First-principles data

- B1 sodium bromide: DFT-r2SCAN unit cell volume (Z = 4) 210.6 Å³, volume per atom 26.33 Å³
- ScZr2As3 in P4/nmm, No. 129: DFT-r2SCAN unit cell volume (Z = 2) 244.3 Å³
- V4CrRh in P-4m2, No. 115: DFT-r2SCAN unit cell volume (24 atoms) 316.6 Å³, volume per atom 13.19 Å³
- Ni6GeAs in P4/mmm, No. 123: DFT-PBEsol unit cell volume (Z = 1) 88.04 Å³
- Nb3WMo6 in P21/m, No. 11: DFT-r2SCAN unit cell volume (20 atoms) 325.8 Å³
- ZrTaIr6 in P4/mmm, No. 123: DFT-r2SCAN unit cell volume 121.0 Å³, number of formula units Z 1
- Er2TcCo3 in P63/mmc: DFT-PBE unit cell volume (12 atoms) 186.7 Å³
- SrCaPtCuAl4 in Pm, No. 6: PET-OMat-S (machine-learned potential) unit cell volume 167.3 Å³, number of atoms in the cell 8, volume per atom 20.92 Å³
- SnSi7 in P-43m: DFT-PBEsol unit cell volume 172.6 Å³, number of formula units Z 1, volume per atom 21.58 Å³
- gadolinium orthoniobate in C2/c, No. 15: r²SCAN+rVV10 unit cell volume 301.2 Å³, number of atoms in the cell 24
- CsNiI3 in P63/mmc, No. 194: PET-OMat-S+D3(BJ) (machine-learned potential) (remark: not the ground state) unit cell volume 361.2 Å³, number of formula units Z 2
- BeCu2GeS4 in I-42m, No. 121: B1WC unit cell volume (16 atoms) 268.5 Å³
- Sc6Co3NiZn2 in I4mm: DFT-PBEsol unit cell volume 379.2 Å³, number of formula units Z 2, volume per atom 15.80 Å³
- ordered In0.5Ga0.25Al0.25Sb in Pmm2, No. 25: PET-OMat-S (machine-learned potential) unit cell volume 265.7 Å³, number of atoms in the cell 8
- PtBrCl in Cc, No. 9: rev-vdW-DF2 unit cell volume 302.8 Å³, number of formula units Z 4
- silver aluminum disulfide in R-3m, No. 166: r²SCAN+rVV10 unit cell volume (hexagonal axes) 205.8 Å³, number of atoms in the cell 12
- AuCuSn2 in Imm2, No. 44: DFT-PBE unit cell volume 345.9 Å³, number of formula units Z 4
- gallium monosulfide in C2/m, No. 12: PET-OMat-S+D3(BJ) (machine-learned potential) unit cell volume 517.3 Å³, number of atoms in the cell 24
- ZrTa6C7 in R-3m, No. 166: PET-OMat-S (machine-learned potential) unit cell volume (hexagonal axes) 480.7 Å³, number of atoms in the cell 42, volume per atom 11.45 Å³
- AgBiOSe in P4/nmm, No. 129: DFT-PBEsol unit cell volume (8 atoms) 147.9 Å³
- La2Pd6Al in P-3m1, No. 164: PET-OMat-S (machine-learned potential) unit cell volume (9 atoms) 174.2 Å³
- CsLa2I5 in I4/mcm, No. 140: HSE06+D3 unit cell volume 1185 Å³, number of formula units Z 4
- LiGaPb2O6 in P-31m, No. 162: DFT-r2SCAN unit cell volume 118.1 Å³, number of atoms in the cell 10
- Rh2CuAl in Pmm2, No. 25: MACE-MPA-0 (machine-learned potential) unit cell volume 54.35 Å³, number of atoms in the cell 4
- Nb4GaC3 in P63/mmc: DFT-PBEsol unit cell volume 201.6 Å³, number of formula units Z 2, volume per atom 12.60 Å³
- Co2Pt6Ni in Fmmm, No. 69: PET-OMat-S (machine-learned potential) unit cell volume 509.4 Å³, number of atoms in the cell 36
- Ba2ScZrSe6 in Fm-3m, No. 225: r²SCAN+rVV10 unit cell volume 1137 Å³, number of atoms in the cell 40
- Sc3CdGa2 in P4/mmm, No. 123: PET-OMAD-S (machine-learned potential) unit cell volume 114.6 Å³, number of formula units Z 1
- anatase-type zirconium oxide: MACE-MPA-0 (machine-learned potential) unit cell volume 179.9 Å³, number of atoms in the cell 12
- Ti2MoNbRu4 in Pmmm, No. 47: DFT-r2SCAN unit cell volume (8 atoms) 118.1 Å³, volume per atom 14.77 Å³
- 9R Li in R-3m: DFT-r2SCAN unit cell volume (hexagonal axes, 9 atoms) 188.5 Å³, volume per atom 20.95 Å³
- ZrCo6Ge3Si3 in P-6m2, No. 187: DFT-PBE unit cell volume (Z = 1) 165.4 Å³, volume per atom 12.72 Å³